Simulation summary

## Ti$_{2}$Rh$_{5}$P [Pbam]
r2SCAN results
energy above hull (E$_{hull}$): 0.0 meV/atom
cohesive energy per atom: 5.87 eV atom⁻¹
DOS(E$_{F}$): 0.10 per eV per atom
bare linear specific-heat coefficient γ$_{b}$: 1.92 mJ/(mol K²)
density ρ: 9.77 g/cm^3

## TaCoRhCu [Pmmm]
r2SCAN results
energy above hull (E$_{hull}$): 69 meV/atom
cohesive energy per atom: 5.73 eV atom⁻¹
DOS(E$_{F}$): 0.17 per eV per atom
bare linear specific-heat coefficient γ$_{b}$: 1.56 mJ/(mol K²)
density ρ: 12.91 g/cm^3
ΔE$_{f}$ with SOC: -0.232 eV atom⁻¹

## NiPd$_{5}$Zn$_{4}$ [P4/mmm]
r2SCAN results
energy above hull (E$_{hull}$): 36 meV/atom
cohesive energy per atom: 3.57 eV atom⁻¹
DOS(E$_{F}$): 0.37 per eV per atom
bare linear specific-heat coefficient γ$_{b}$: 8.7 mJ/(mol K²)
density ρ: 10.31 g/cm^3

## ScZrCu$_{3}$ [C2/m]
r2SCAN results
energy above hull (E$_{hull}$): 94 meV/atom
cohesive energy per atom: 4.40 eV atom⁻¹
DOS(E$_{F}$): 0.46 per eV per atom
bare linear specific-heat coefficient γ$_{b}$: 5.40 mJ/(mol K²)
density ρ: 6.73 g/cm^3

## CaYMgZn [P4mm]
r2SCAN results
energy above hull (E$_{hull}$): 41 meV/atom
cohesive energy per atom: 2.55 eV atom⁻¹
DOS(E$_{F}$): 0.68 per eV per atom
bare linear specific-heat coefficient γ$_{b}$: 6.44 mJ/(mol K²)
density ρ: 3.45 g/cm^3

## NiCuGaAl [F$\bar{4}$3m]
r2SCAN results
energy above hull (E$_{hull}$): 82 meV/atom
cohesive energy per atom: 4.07 eV atom⁻¹
DOS(E$_{F}$): 0.22 per eV per atom
bare linear specific-heat coefficient γ$_{b}$: 2.08 mJ/(mol K²)
density ρ: 7.38 g/cm^3

## Zr$_{3}$Te$_{4}$S$_{2}$ [P3m1]
r²SCAN+rVV10 results
energy above hull (E$_{hull}$): 13 meV/atom
cohesive energy per atom: 5.08 eV atom⁻¹
DOS(E$_{F}$): 0.12 per eV per atom
bare linear specific-heat coefficient γ$_{b}$: 2.52 mJ/(mol K²)
density ρ: 5.54 g/cm^3
ΔE$_{f}$ with SOC: -1.288 eV atom⁻¹

## Au$_{2}$SbP$_{2}$ [C2/m]
r2SCAN results
energy above hull (E$_{hull}$): 0.0 meV/atom
cohesive energy per atom: 3.37 eV atom⁻¹
DOS(E$_{F}$): 0.019 per eV per atom
bare linear specific-heat coefficient γ$_{b}$: 0.20 mJ/(mol K²)
density ρ: 8.91 g/cm^3
ΔE$_{f}$ with SOC: -0.135 eV atom⁻¹